DFT results

Sc₄MgLi₂Si₈O₂₄ (#12) / DFT (PBEsol) / calculated band gap 4.6 eV